Computed values

## Rh$_{2}$HfGe (rhodium hafnium germanide) in Cmcm
r²SCAN results
wavelength (dip in reflectance): 390 nm
reflectance (dip in reflectance): 41 %

## Ca2C2I in P-1
r²SCAN results
wavelength (dip in reflectance): 580 nm
reflectance (dip in reflectance): 11 %